With PBEsol with the coupling to phonons, we obtain for titanium tin hydride (Ti<sub>5</sub>Sn<sub>2</sub>H<sub>8</sub>) (#123) a Sommerfeld constant γ of 26.37 mJ/(mol K²).

With PBEsol with the coupling to phonons, we obtain for Li5RhN4 (P4/m) a Sommerfeld constant γ of 10.03 mJ/(mol K²).

Calculations on NaHg<sub>7</sub> intermetallic (#225) with PBEsol with the coupling to phonons (remark: relaxed again to a volume 9% smaller than its try's) yield a Sommerfeld constant γ of 10.83 mJ/(mol K²).

With PBEsol with the coupling to phonons, we obtain for Ta4N5 (I4/m) a Sommerfeld constant γ of 5.92 mJ/(mol K²).